When barium calcium tungsten oxide (space group I4/m) is calculated with DFT (r2SCAN), the average ħω_LO is 60 meV. When Sr2CaS3 (space group P-3m1) is calculated with r2SCAN+rVV10 and r2SCAN, the average ħω_LO is 39 meV. We ran DFT (r2SCAN) on BaNd2ZnO5 (space group I4/mcm) and found that its average ħω_LO is 57 meV. When B1 strontium monoxide is calculated with DFT (r2SCAN), the average ħω_LO is 58 meV. When Ca3Al2P4 (space group Pnnm) is calculated with DFT (r2SCAN), the average ħω_LO is 40 meV. We ran r2SCAN+rVV10 and r2SCAN on La3Cu3Bi4 (space group I-43d) and found that its average ħω_LO is 15 meV. We ran r2SCAN+rVV10 and r2SCAN on GeAsS (space group Pnna) and found that its average ħω_LO is 24 meV. We ran DFT (r2SCAN) on Sr2LaF7 (space group P3m1) and found that its average ħω_LO is 47 meV.